DFT results

- TmCuGa (space group Imm2), temperature: 1200: PET-OMat, by classical dynamics at 300 K linear thermal expansivity at 300 K by molecular dynamics using a universal machine-learned force field 16.4 ppm/K